First-principles data

- Sn5La4Ge2 (space group P2/m, No. 10): r2SCAN meta-GGA second-order elastic constant C46 4.9 GPa
- Al2ZnSe2S2 (space group C2, No. 5), 600 K: r2SCAN meta-GGA phonon frequency below which 50% of the heat is carried 43 1/cm, phonon frequency below which 90% of the heat is carried 82 1/cm
- Al2In5Ti4 (space group P2/m, No. 10): r2SCAN meta-GGA bulk modulus B 90 GPa
- AlFe2TiO6 (space group P4/mmm, No. 123): r2SCAN+SOC DOS near EF (about ±0.2 eV) 0.540 states/eV per atom, highest spin moment of any atom 3.040 μB, maximum on-site orbital magnetic moment (absolute value) 0.035 μB
- ZrHf4Pb5O15 (space group R3m, No. 160): DD-RSH-CAM with spin-orbit coupling calculated VBM–CBM gap 4.46 eV
- Lu2SiO5(11-1) covered by Nb5Si3(110): r2SCAN+rVV10 d_min (film–substrate) 2.00 Å, interface dipole 1.88 eV
- Al4B3P3As4 (space group R3m), neutral As vacancy (site 3 of 4), 56-atom cell, from the pure elements: GGA-PBEsol formation energy E_f 2.14 eV
- monoclinic ZrO2, (Ge(Zr) + Ca(Zr)) complex: r2SCAN meta-GGA transition level ε(−2/−4) measured from the VBM 3.46 eV
- Fe4CrTa5 (space group P4/mmm, No. 123): r2SCAN meta-GGA principal component of the electric field gradient at the chromium site 2.10 ×10²¹ V/m², asymmetry parameter of the electric field gradient at Cr 0.00, absolute value of eQV_zz/h at the chromium nucleus 7.62 MHz, position of the highest-frequency peak in the chromium NQR spectrum 3.81 MHz
- InCuRhZr, slab model of the (110) surface, t ≈ 9 Å, outermost Cu atoms replaced with Co: r2SCAN meta-GGA DOS near EF (about ±0.2 eV) 0.709 states/eV per atom
- NiZrSi (space group Imm2, No. 44): r2SCAN meta-GGA unit-cell parameter a 3.933 Å, cell length b 6.657 Å, c lattice constant 6.872 Å
- Y3NS3 (space group P21/c, No. 14): r2SCAN meta-GGA E_hull 42 meV atom⁻¹, E_coh 5.97 eV atom⁻¹, D_calc 4.02 g/cm3
- CdAg2GeTe2Se2 (space group C2, No. 5), mobile holes (h⁺): r2SCAN+SOC (remark: The undoped crystal's own electrons and holes change the coefficient by 10 μV/K or more up to 10¹⁹ per cm³ at 600 K and up to 10²⁰ at 900 K, and the second set's often at heavier doping and lower temperature too. Those values, of which some even have their sign reversed, hang on the gap, and on giving electrons and holes the same relaxation time. r2SCAN usually makes a gap too narrow. HSE06 gives these bands a gap of 0.67 eV) (PF/τ)_max (300 K, abs(S) ≥ 100 μV/K) 7.4 ×10¹⁰ W/(m K² s)
- Ni4HfB4 (space group P42/nmc, No. 137): r2SCAN meta-GGA interband ε2 averaged over 800–2500 nm 33
- AlInBeTeSe3 (space group P1, No. 1): r2SCAN meta-GGA ε(0) 9.5
- Cr2ScAgO8 (space group I-4m2, No. 119), mobile holes (h⁺): r2SCAN+SOC (remark: The undoped crystal's own electrons and holes change the coefficient by 10 μV/K or more up to 10¹⁸ per cm³ at 600 K and up to 10¹⁹ at 900 K, and the second set's often at heavier doping and lower temperature too. Those values, of which some even have their sign reversed, hang on the gap, and on giving electrons and holes the same relaxation time. r2SCAN usually makes a gap too narrow. HSE06 gives these bands a gap of 1.73 eV) thermopower at room temperature for a doping level of 1e+18 cm⁻³ 614 μV K⁻¹, thermopower at room temperature for a doping level of 1e+19 cm⁻³ 417 μV K⁻¹, thermopower at room temperature for a doping level of 1e+20 cm⁻³ 226 μV K⁻¹, thermopower at room temperature for a doping level of 1e+21 cm⁻³ 79 μV K⁻¹
- MnPdGe (space group P-62m): r2SCAN meta-GGA D_calc 8.41 g/cm3, signed distance to the hull of all other phases (positive above) -23 meV atom⁻¹, E_coh 4.14 eV atom⁻¹, DOS at EF 0.41 per eV per atom
- GaN/a-Al0.6Hf0.4O1.7 interface: dielectric-dependent PBE0 (remark: a learned potential made the glass) calculated insulator band gap 6.81 eV
- In2BaAs2 (space group P2/m, No. 10), mobile holes (h⁺): HSE06+SOC thermopower at room temperature for a doping level of 1e+18 cm⁻³ 391 μV K⁻¹, thermopower at room temperature for a doping level of 1e+19 cm⁻³ 209 μV K⁻¹, thermopower at room temperature for a doping level of 1e+20 cm⁻³ 73 μV K⁻¹
- GaAg2BO4 (space group I-4, No. 82), point defect Mg(Ga): r2SCAN with HSE06 band edges (remark: further charges may be stable) ZPL (e⁻ capture at q = 0) 0.76 eV, lattice relaxation energy for electron capture by the 0 charge state 0.80 eV, avg. phonon energy (e⁻ capture at q = 0) 62 meV, classical CC-diagram barrier to nonradiative electron trapping by a defect of charge 0 0.00 eV
- Ru4NiY5 (space group P4/mmm, No. 123): r2SCAN meta-GGA ωp 5.16 eV, √⟨v_F²⟩ 6.35 ×10⁵ m/s, λ × ρ0 12.4 ×10⁻¹⁶ Ω m², smallest principal plasma frequency 5.08 eV, maximum plasma frequency 5.19 eV, resistivity–mean free path product along the best axis 12.1 ×10⁻¹⁶ Ω m²
- TiTaNi (space group Fddd): r2SCAN meta-GGA g(EF) 0.91 per eV per atom
- AuEuAs (space group P63/mmc, No. 194): r2SCAN meta-GGA modulus of elasticity in shear 34.0 GPa, elastic modulus (E) 87.3 GPa, lateral contraction ratio ν 0.28, D_calc 9.92 g/cm3, modulus of hydrostatic compression 62.6 GPa, Ranganathan–Ostoja-Starzewski anisotropy index 0.36
- Ag5OF4 (space group I4/m): r2SCAN meta-GGA enthalpy of formation -0.92 eV atom⁻¹